{"formula": "YAlN2", "sg": "Pmc21", "xc": "Boltzmann equation in the hybrid HSE06", "share of the lattice thermal conductivity that is tunnelling between modes at 300 K by the Boltzmann equation in HSE06 [%]": 1.00, "ratio of the best direction's lattice thermal conductivity to the worst's at 300 K by the Boltzmann equation in HSE06": 2.56, "lattice thermal conductivity in its worst direction at 300 K by the Boltzmann equation in HSE06 [W/(m K)]": 12.24, "mean width of the phonons, as a share of their frequency, at 300 K by the Boltzmann equation in HSE06 [%]": 1.00, "mean lattice thermal conductivity in HSE06 at 300 K [W/(m K)]": 22.1}